Calculated properties

monoclinic ZrO2 (P21/c), Ca on Zr's site next to interstitial H | HSE | binding energy (Fermi level in the middle of the gap, isolated defects minus complex): 0.74 eV | binding energy (Fermi level at the conduction band minimum, isolated defects minus complex): -0.19 eV
hexagonal BN, Mg–Mg defect pair (Mg_B–Mg_B) | r²SCAN (remark: Mg_B–Mg_B(+2) can rearrange into a lower defect; the host may rearrange around Mg_B–Mg_B(+2); Mg_B–Mg_B can rearrange into a lower defect) | binding energy (Mg_B^{+} + Mg_B^{+} → (Mg_B-Mg_B)^{2+}, isolated defects minus complex): 1.42 eV
ordered Hf0.5Zr0.5O2 (Pc), hafnium–oxygen divacancy (Va_Hf–Va_O), an ordered alloy | HSE (remark: the host may rearrange around v_Hf–v_O(+2); a lower state of v_Hf–v_O(+2) may be missing; v_Hf(0) can rearrange into a lower defect; the host may rearrange around v_Hf(0); v_Hf can rearrange into a lower defect) | binding energy (Va_Hf^{0} + Va_O^{2+} → (Va_Hf-Va_O)^{2+}, isolated defects minus complex): 1.43 eV
AlN, C–Y defect pair (C_N–Y_Al) | r²SCAN (remark: C_N–Y_Al(+4) may not be converged; C_N(+4) may not be converged) | binding energy (C_N^{4+} + Y_Al^{0} → (C_N-Y_Al)^{4+}, isolated defects minus complex): 1.40 eV